First-principles data

[r2SCAN] CaYGaGe (space group Amm2): EFG tensor eigenvalue Vzz for Ga = 5.96 ×10²¹ V/m², EFG asymmetry parameter η at the Ga site = 0.71, abs(CQ) for Ga = 24.7 MHz, maximum gallium nuclear quadrupole resonance (NQR) frequency = 13.3 MHz, EFG tensor eigenvalue Vzz for Ge = -5.52 ×10²¹ V/m², EFG asymmetry parameter η at the Ge site = 0.12
[r2SCAN] Mg3Rh4Si (space group R-3m): EFG tensor eigenvalue Vzz for Si = -1.74 ×10²¹ V/m², EFG asymmetry parameter η at the Si site = 0.00
[r2SCAN+rVV10] Cs3Sr2UTe6 (space group C2/m): EFG tensor eigenvalue Vzz for Sr = 1.31 ×10²¹ V/m², EFG asymmetry parameter η at the Sr site = 0.37, abs(CQ) for Sr = 9.64 MHz, maximum strontium nuclear quadrupole resonance (NQR) frequency = 1.59 MHz
[r2SCAN] ScPdSn4 (space group I4/mcm): EFG tensor eigenvalue Vzz for Sc = -2.26 ×10²¹ V/m², EFG asymmetry parameter η at the Sc site = 0.00, abs(CQ) for Sc = 12.0 MHz, maximum scandium nuclear quadrupole resonance (NQR) frequency = 2.58 MHz, EFG tensor eigenvalue Vzz for Pd = -1.36 ×10²¹ V/m², EFG asymmetry parameter η at the Pd site = 0.00
[r2SCAN+rVV10] C10H12CdO8 (space group C2/c): EFG tensor eigenvalue Vzz for Cd = 8.14 ×10²¹ V/m², EFG asymmetry parameter η at the Cd site = 0.06
[r2SCAN] Ti3Mn3GeSi2 (space group P-62m): EFG tensor eigenvalue Vzz for Si = 0.47 ×10²¹ V/m², EFG asymmetry parameter η at the Si site = 0.00
[r2SCAN] Mg11Rh4In9 (space group Cmmm): EFG tensor eigenvalue Vzz for Rh = 1.36 ×10²¹ V/m², EFG asymmetry parameter η at the Rh site = 0.14
[r2SCAN] La8CoIrPd2 (space group P2/m): EFG tensor eigenvalue Vzz for Co = 4.30 ×10²¹ V/m², EFG asymmetry parameter η at the Co site = 0.35, abs(CQ) for Co = 43.7 MHz, maximum cobalt nuclear quadrupole resonance (NQR) frequency = 9.24 MHz, EFG tensor eigenvalue Vzz for Pd = -17.2 ×10²¹ V/m², EFG asymmetry parameter η at the Pd site = 0.45
[r2SCAN+rVV10] TlSrTeI (space group R3m): EFG tensor eigenvalue Vzz for Tl = -2.73 ×10²¹ V/m², EFG asymmetry parameter η at the Tl site = 0.00, EFG tensor eigenvalue Vzz for Sr = 0.51 ×10²¹ V/m², EFG asymmetry parameter η at the Sr site = 0.00, abs(CQ) for Sr = 3.76 MHz, maximum strontium nuclear quadrupole resonance (NQR) frequency = 0.627 MHz
[r2SCAN] InAlO3 (space group R-3): EFG tensor eigenvalue Vzz for In = 5.31 ×10²¹ V/m², EFG asymmetry parameter η at the In site = 0.00, abs(CQ) for In = 99.2 MHz, maximum indium nuclear quadrupole resonance (NQR) frequency = 16.5 MHz, EFG tensor eigenvalue Vzz for Al = 0.50 ×10²¹ V/m², EFG asymmetry parameter η at the Al site = 0.00
[r2SCAN+rVV10] Cs5SbSe4Br2 (space group Amm2): EFG tensor eigenvalue Vzz for Sb = 2.29 ×10²¹ V/m², EFG asymmetry parameter η at the Sb site = 0.32, abs(CQ) for Sb = 30.1 MHz, maximum antimony nuclear quadrupole resonance (NQR) frequency = 8.84 MHz, EFG tensor eigenvalue Vzz for Br = -3.07 ×10²¹ V/m², EFG asymmetry parameter η at the Br site = 0.06
[r2SCAN] Sr2MnPt4Sb3 (space group P-4m2): EFG tensor eigenvalue Vzz for Sr = -0.46 ×10²¹ V/m², EFG asymmetry parameter η at the Sr site = 0.14, abs(CQ) for Sr = 3.43 MHz, maximum strontium nuclear quadrupole resonance (NQR) frequency = 0.571 MHz, EFG tensor eigenvalue Vzz for Mn = 3.21 ×10²¹ V/m², EFG asymmetry parameter η at the Mn site = 0.00